Computed values

With HSE06 + spin-orbit coupling, we obtain for BiTeSe (C2/m) a undoped Seebeck coefficient (best conducting, 300 K) of 482 μV/K, a undoped Seebeck coefficient (best conducting, 600 K) of 253 μV/K, a undoped Seebeck coefficient (best conducting, 900 K) of 90 μV/K, a undoped Seebeck coefficient (second, 300 K) of -251 μV/K, a undoped Seebeck coefficient (second, 600 K) of -72 μV/K and a undoped Seebeck coefficient (second, 900 K) of 15 μV/K.